- monoclinic LaTaO4: HSE06 total spin moment per formula unit 0.00 μB
- orthorhombic BaYAgTe3 (Cmcm): HSE06 total spin moment per formula unit 0.00 μB
- pyrochlore La2Ti2O7 (Fd-3m): HSE06 total spin moment per formula unit 0.00 μB
- orthorhombic Sr2YMnO5 (Cmc21): r²SCAN+U total spin moment per formula unit 0.00 μB